Calculated properties

- Ca₆AlSnO₂ [Fm3̄m, #225]: SOGGA unit cell volume 872.4 Å³, number of atoms in the cell 40